Computed values

r²SCAN+rVV10 run on Ge3Te4 (R-3m) finished: volume of the unit cell (hexagonal axes, 21 atoms) = 575.5 Å³
MACE-MPA-0 (machine-learned potential) run on BiGaAsSb (No. 160) finished: volume of the unit cell (hexagonal axes) = 308.9 Å³, number of atoms in the cell = 12
PET-MAD-S 1.6 (machine-learned potential) run on KNaPbHgCl6 (No. 146) finished: volume of the unit cell (hexagonal axes, Z = 3) = 874.7 Å³
DFT-r2SCAN run on K3NaW2O8 (No. 164) finished: volume of the unit cell (14 atoms) = 239.3 Å³, volume per atom = 17.09 Å³
rVV10 run on YSc3Al2N6 (No. 10) finished: volume of the unit cell (Z = 1) = 136.6 Å³
DFT-r2SCAN run on HfTi2In (No. 123) finished: volume of the unit cell (Z = 1) = 76.58 Å³
MACE-MPA-0 (machine-learned potential) run on WTaIrPt (No. 25) finished: volume of the unit cell (4 atoms) = 62.76 Å³
r²SCAN+rVV10 run on Ni2SiO4 (No. 227) finished: volume of the unit cell = 516.3 Å³, number of formula units Z = 8, volume per atom = 9.219 Å³
DFT (LDA) run on Hf2NSe (No. 25) finished: volume of the unit cell = 60.11 Å³, number of atoms in the cell = 4
DFT-r2SCAN run on YCo2As2 (No. 139) finished: volume of the unit cell = 156.9 Å³, number of formula units Z = 2, volume per atom = 15.69 Å³
DFT-r2SCAN run on In2HfO5 (No. 62) finished: volume of the unit cell (32 atoms) = 409.6 Å³, volume per atom = 12.80 Å³
r²SCAN+rVV10 run on half-Heusler LiMgSb finished: volume of the unit cell (12 atoms) = 289.1 Å³, volume per atom = 24.09 Å³
HISS run on La3Zn2N3P2 (No. 139) finished: volume of the unit cell (Z = 2) = 337.2 Å³
PET-OMAD-S (machine-learned potential) run on Pb3SeTe2 (Immm) finished: volume of the unit cell (12 atoms) = 381.6 Å³
DFT-r2SCAN run on GdRhBi (P63mc) finished: volume of the unit cell (Z = 2) = 139.8 Å³
DFT-PBEsol run on YNiAlGa (No. 36) finished: volume of the unit cell (16 atoms) = 272.3 Å³
DFT-r2SCAN run on Pd3Pt5 (No. 123) finished: volume of the unit cell = 121.1 Å³, number of atoms in the cell = 8, volume per atom = 15.14 Å³
DFT-HSE06 run on SrCa2In2N4 (No. 12) finished: volume of the unit cell = 610.6 Å³, number of formula units Z = 4
DFT-PBEsol run on cubic LaMn7O12 finished: volume of the unit cell (40 atoms) = 405.7 Å³
r²SCAN+U run on Ba3Mn2IrO9 (No. 166) finished: volume of the unit cell (hexagonal axes) = 604.8 Å³, number of atoms in the cell = 45
r²SCAN+rVV10 run on MgInF5 (No. 15) finished: volume of the unit cell (Z = 4) = 385.0 Å³
DFT-PBEsol run on In2B3N3P2 (No. 119) finished: volume of the unit cell = 253.2 Å³, number of atoms in the cell = 20, volume per atom = 12.66 Å³
SCAN+rVV10 run on NbMo2Se4Te2 (P-6m2) finished: volume of the unit cell (9 atoms) = 208.1 Å³
DFT-PBE run on Pd2GeSi (No. 26) finished: volume of the unit cell = 127.6 Å³, number of formula units Z = 2, volume per atom = 15.95 Å³
DFT-r2SCAN run on RhCuGa2 (No. 67) finished: volume of the unit cell (16 atoms) = 214.7 Å³, volume per atom = 13.42 Å³
DFT-r2SCAN run on Y6Ag2S (P21/c) finished: volume of the unit cell = 497.0 Å³, number of formula units Z = 2
DFT-r2SCAN run on Zr4GeP3 (No. 221) finished: volume of the unit cell = 152.0 Å³, number of atoms in the cell = 8
PET-OMat-S (machine-learned potential) run on In4GaAsBi4 (No. 160) finished: volume of the unit cell (hexagonal axes, 30 atoms) = 1105 Å³
DFT-HSE06 run on TiAu5 (No. 65) finished: volume of the unit cell (Z = 2) = 208.8 Å³
r²SCANh run on TlAcSe2 (No. 194) finished: volume of the unit cell = 277.7 Å³, number of atoms in the cell = 8
DFT-r2SCAN run on RbBaSrTlI6 (No. 146) finished: volume of the unit cell (hexagonal axes) = 1552 Å³, number of atoms in the cell = 30
DFT-HSE06 run on MgHgSe2 (No. 31) finished: volume of the unit cell = 222.8 Å³, number of atoms in the cell = 8